First-principles data

At the r2SCAN + spin-orbit coupling level, NaFe2Mo3O12 in P-1 shows a magnetocrystalline anisotropy K of 0.54 MJ/m³ and a magnetocrystalline anisotropy energy of 0.44 meV per magnetic atom.